Hf2ZrW3N6 (P-6)
functional: GGA-PBEsol
unit-cell volume (12 atoms): 138.0 Å³
volume per atom: 11.50 Å³

Cs2NaVS4 (Fddd)
functional: GGA-PBE
unit-cell volume (Z = 8): 2275 Å³